At the SevenNet-0 (machine-learned potential) level, Pt3ZnS5O (Amm2) shows a volume of the conventional unit cell of 362.4 Å³ and a number of atoms in the cell of 20.

At the r2SCAN meta-GGA level, Rb2PtF6 (P-3m1) shows a unit cell volume (9 atoms) of 146.2 Å³.

According to r2SCAN+rVV10, La2SbBr2 (R-3m) has a unit-cell volume (hexagonal axes, 15 atoms) of 521.9 Å³ and a volume per atom of 34.79 Å³.

According to DFT-LDA, CsRbCa2Sb2 (P4mm) has a unit cell volume of 233.7 Å³, a number of formula units Z of 1 and a volume per atom of 38.95 Å³.

At the PET-OMat-S (machine-learned potential) level, CSi9 (Imm2) shows a unit cell volume (Z = 2) of 360.1 Å³ and a volume per atom of 18.00 Å³.

At the PBE+D3 level, zinc-blende CdSe (F-43m) shows a cell volume V (Z = 4) of 230.7 Å³.

At the r2SCAN meta-GGA level, YSeO3F (P21/m) shows a cell volume (Z = 2) of 200.9 Å³ and a volume per atom of 16.74 Å³.

According to r2SCAN+rVV10, ZnAu2SnTe3S (Cm) has a cell volume V of 456.0 Å³, a number of formula units Z of 2 and a volume per atom of 28.50 Å³.

At the MACE-MPA-0 (machine-learned potential) level, Ti2NbNi (Cmmm) shows a unit cell volume (Z = 2) of 124.7 Å³.

At the AM05 level, Cu2Si (P-62m) shows a conventional cell volume (9 atoms) of 107.3 Å³.

According to r2SCAN meta-GGA, YbPt2Si (Pnma) has a unit cell volume of 275.8 Å³ and a number of atoms in the cell of 16.

At the r2SCAN meta-GGA level, Rh5Ir3 (P4/mmm) shows a volume of the conventional unit cell of 111.2 Å³ and a number of formula units Z of 1.

At the GFN1-xTB (tight binding) level, ordered Si0.5Sn0.5 (P63mc) shows a cell volume V of 110.0 Å³ and a number of atoms in the cell of 4.

According to r2SCAN meta-GGA, CdMnTe2 (Cm) has a cell volume V of 266.7 Å³ and a number of formula units Z of 2.

According to HSE06+D3, ThP2S6 (P42/m) has a unit cell volume (Z = 2) of 446.6 Å³ and a volume per atom of 24.81 Å³.

At the DFT (PBE) level, NbIr (P4/mmm) shows a unit-cell volume of 32.07 Å³ and a number of formula units Z of 1.

At the PET-OMAD-S (machine-learned potential) level, ordered CaZnSe0.5S1.5 (C2) shows a unit-cell volume of 355.0 Å³, a number of atoms in the cell of 16 and a volume per atom of 22.19 Å³.

At the PET-MAD-S 1.6 (machine-learned potential) level, TiSi2O6 (C2) shows a unit cell volume of 259.8 Å³ and a number of atoms in the cell of 18.

According to PET-MAD-S 1.6 (machine-learned potential), Pt7PdGeSi7 (Pm) has a volume of the unit cell (16 atoms) of 244.4 Å³.

According to rVV10, boron nitride (BN) (P-6m2) has a conventional cell volume of 36.35 Å³ and a number of atoms in the cell of 4.

At the DFT (PBEsol) level, Sc2InF7 (Cmmm) shows a unit cell volume of 283.1 Å³ and a number of formula units Z of 2.

According to DFT (PBEsol), Zr6Ti4ZnAg (I4/mmm) has a conventional cell volume of 461.5 Å³ and a number of formula units Z of 2.

At the r2SCAN meta-GGA level, BTO (BaTiO3) (R-3) shows a unit cell volume (hexagonal axes) of 431.6 Å³ and a number of atoms in the cell of 30.

According to r2SCAN meta-GGA, Rb2LiVS4 (Fddd) has a unit cell volume of 1802 Å³ and a number of formula units Z of 8.

At the r2SCAN meta-GGA level, UFeSi (Pnma) shows a cell volume V (12 atoms) of 187.7 Å³.

At the DFT (PBEsol) level, SrCaNBr (R3m) shows a cell volume V (hexagonal axes) of 261.7 Å³ and a number of atoms in the cell of 12.

At the vdW-DF level, Rb2TiClBr5 (I4mm) shows a unit cell volume of 623.7 Å³ and a number of formula units Z of 2.

According to r2SCAN meta-GGA, Mg10Ni3Pt27 (I4/m) has a unit cell volume (160 atoms) of 2387 Å³.

According to SevenNet-0 (machine-learned potential), ZrSi3O8 (Fmm2) has a volume of the conventional unit cell of 1009 Å³, a number of formula units Z of 4 and a volume per atom of 21.03 Å³.

According to DFT (PBEsol), Mg2ZnO3 (P-3m1) has a unit cell volume (Z = 1) of 56.83 Å³.

According to r2SCAN meta-GGA, BiPdF6 (Fm-3m) has a volume of the conventional unit cell (Z = 4) of 612.8 Å³.

At the DFT (PBEsol) level, Ga2AlAs2Sb (P3m1) shows a unit-cell volume (6 atoms) of 148.0 Å³ and a volume per atom of 24.67 Å³.